Computed values

NaAgO [I4/mmm]
functional: DD-r2SCANH with spin-orbit coupling
theoretical bandgap: 3.21 eV

half-Heusler TiNiGe [F-43m]
functional: Slack's formula on r2SCAN's elastic constants
lattice thermal conductivity estimated with the Slack equation at 300 K: 41.6 W/m·K